DFT results

Within HSE06 with spin–orbit coupling, holes in double perovskite MoZnBa$_2$O$_6$ is found to have a Seebeck coefficient at 900 K (doping 1e+18 per cm³) of 890 μV/K, a Seebeck coefficient at 900 K (doping 1e+19 per cm³) of 692 μV/K, a Seebeck coefficient at 900 K (doping 1e+20 per cm³) of 493 μV/K and a Seebeck coefficient at 900 K (doping 1e+21 per cm³) of 295 μV/K.
Within HSE06 hybrid DFT, AlInAs$_2$(112) [zincblende (110)] on a BeTe(110) substrate (remark: not checked against measurements) is found to have a valence offset (film less substrate) of 0.11 eV and a conduction offset (film less substrate) of -0.85 eV.
Within r2SCAN+rVV10, C$_{10}$H$_8$ClNO (space group #2) is found to have a formation energy of -0.13 eV per atom.
double perovskite BiLuSr$_2$O$_6$ was studied in r2SCAN meta-GGA, where its field gradient Vzz (Sr) equals -4.97 ×10²¹ V/m², its field gradient's asymmetry (Sr) equals 0.20, its quadrupole coupling size (Sr) equals 36.7 MHz, its highest NQR line (Sr) equals 6.09 MHz, its field gradient Vzz (Lu) equals 2.59 ×10²¹ V/m² and its field gradient's asymmetry (Lu) equals 0.48.
HgSbO$_2$F (space group #11) was studied in rVV10, where its lowest optical phonon at the zone centre (negative if imaginary) equals 42.42 cm⁻¹.
Within r2SCAN+rVV10 with HSE06 band edges, cubic La$_2$O$_3$(110) on a GaP(110) substrate is found to have a valence offset (film less substrate) of -2.54 eV and a conduction offset (film less substrate) of 0.158 eV.
Cu3Ni3Cd2 (space group Pmmm) was studied in r2SCAN meta-GGA, where its bulk modulus equals 149 GPa.
Within r2SCAN with HSE06 band edges, interstitial Ti in rutile SnO2 (space group P42/mnm) (remark: further charges may be stable) is found to have a zero phonon line (hole capture at charge +3) of 2.08 eV.